DFT results

LaRuCoB2 (space group I-4m2) | rSCAN | density of states within about 0.4 eV of the Fermi level 0.420 states/eV per atom
Cs2RbCo(CN)6(10-1) slab (space group P21/c), top layer N (out of CN2), then CN (out of CN2) and N | r2SCAN meta-GGA | filled surface states above valence top 0.47 eV | tensile surface stress averaged over directions -0.2 N/m